First-principles data

V4Si (vanadium silicide) in Cmmm by r²SCAN → volume of the conventional unit cell (30 atoms) 390.0 Å³, volume per atom 13.00 Å³
NbO2 (niobium oxide) in I41/amd by CHGNet 0.3.0 (machine-learned potential) → volume of the conventional unit cell (Z = 4) 152.4 Å³
hexagonal Laves phase CaMg2 by r²SCAN → volume of the conventional unit cell 339.4 Å³, number of atoms in the cell 12
Ga5AsSb4 in I-4 by LDA → volume of the conventional unit cell 538.0 Å³, number of formula units Z 2
Be2SbN3 in Cmc21 by r²SCAN → volume of the conventional unit cell 233.1 Å³, number of formula units Z 4
Ba2RuZnO6 (barium ruthenium zinc oxide) in Fm-3m by CHGNet 0.3.0 (machine-learned potential) (remark: not the ground state) → volume of the conventional unit cell 546.3 Å³, number of atoms in the cell 40, volume per atom 13.66 Å³
SnSi3 (tin silicide) in P21/m by GFN1-xTB (tight binding) → volume of the conventional unit cell 384.5 Å³, number of formula units Z 4
AgMg2AlTe4 (silver magnesium aluminum telluride) in I-4 by r2SCAN+rVV10 → volume of the conventional unit cell 509.0 Å³, number of formula units Z 2